First-principles data

crystal & space group & functional & result \\
\hline
As2 Se1 Te2 & R$\bar{3}$m, #166 & r2SCAN+rVV10 & unit cell volume (hexagonal axes) 401.1 Å³; number of formula units Z 3 \\
Au3 Sn2 & Fdd2, #43 & DFT (r2SCAN) & unit cell volume (Z = 8) 845.6 Å³ \\
Ag1 H6 Li1 Na1 Rh1 & P3m1, #156 & DFT-PBEsol & unit cell volume 113.4 Å³; number of formula units Z 1 \\
Ag4 In6 Rb1 & P$\bar{6}$m2, #187 & DFT-PBEsol & cell volume (Z = 1) 256.3 Å³ \\
Au6AlP3 & P-1 & r2SCAN+rVV10 & volume of the conventional unit cell 359.2 Å³; number of formula units Z 2 \\
Br3 Rb1 Sr1 & Pnma, #62 & DFT-PBE & volume of the conventional unit cell 769.8 Å³; number of atoms in the cell 20 \\
zinc tin nitride & P$\bar{6}$m2, #187 & rVV10 & unit-cell volume 63.19 Å³; number of atoms in the cell 4 \\
C1 Ga1 N1 Si1 & P3m1, #156 & PET-OMAD-S (machine-learned potential) & cell volume (4 atoms) 43.10 Å³ \\